SevenNet-l3i5 (machine-learned potential) gives NbTiC [P3m1, no. 156] a conventional cell volume of 41.42 Å³ and a number of formula units Z of 1. PBEsol predicts that Zn2CdO3 [P3m1, no. 156] has a conventional cell volume (12 atoms) of 158.5 Å³ and a volume per atom of 13.21 Å³. r2SCAN gives ZrLu2O5 [Cmcm, no. 63] a conventional cell volume of 478.4 Å³ and a number of formula units Z of 4. r2SCAN+rVV10 predicts that barium triselenide [P-42_1m, no. 113] has a conventional cell volume of 225.4 Å³ and a number of formula units Z of 2. PET-MAD-S 1.6+D3(BJ) (machine-learned potential) gives zinc metasilicate [C2/m, no. 12] a conventional cell volume of 186.5 Å³ and a number of formula units Z of 4. PBEsol predicts that Hg2CaSb2 [P-3m1, no. 164] has a conventional cell volume of 141.4 Å³, a number of formula units Z of 1 and a volume per atom of 28.28 Å³. PBEsol predicts that Zn2Zr5C3 [R-3m, no. 166] has a conventional cell volume (hexagonal axes, Z = 3) of 476.6 Å³ and a volume per atom of 15.89 Å³. r2SCAN gives Zr3HfO8 [P-42m, no. 111] a conventional cell volume of 135.0 Å³ and a number of formula units Z of 1. HSE06 gives PtY2P [Amm2, no. 38] a conventional cell volume (Z = 2) of 172.0 Å³. r2SCAN+D3(BJ) predicts that Bi4SSeTe4 [Cm, no. 8] has a conventional cell volume (20 atoms) of 645.0 Å³. r2SCAN+D4 predicts that HfGeTe4 [Cmc2_1, no. 36] has a conventional cell volume (Z = 4) of 722.4 Å³ and a volume per atom of 30.10 Å³. r2SCAN+rVV10 predicts that PbNa2PoSe4 [Cmmm, no. 65] has a conventional cell volume (16 atoms) of 413.6 Å³. SevenNet-0 (machine-learned potential) gives Sn3PtBa [I4mm, no. 107] a conventional cell volume (Z = 2) of 278.3 Å³. PBE gives Nb2Ta2YN5 [R-3m, no. 166] a conventional cell volume (hexagonal axes, 30 atoms) of 340.8 Å³. PBEsol gives ZrTiAg2Si4 [P4mm] a conventional cell volume of 125.8 Å³, a number of atoms in the cell of 8 and a volume per atom of 15.73 Å³. r2SCAN predicts that TlO3Br [R3m, no. 160] has a conventional cell volume (hexagonal axes, 15 atoms) of 266.6 Å³.